Computed values

## delafossite InCuO₂ (R3̄m)
vdW-DF3-opt2 results
volume of the conventional unit cell (hexagonal axes): 166.6 Å³
number of atoms in the cell: 12